Computed values

With PBEsol, at the ground state's structure, we obtain for orthorhombic YF3 [Pnma, no. 62] an estimated depth of Ce³⁺'s 5d level below the conduction band of 1.07 eV.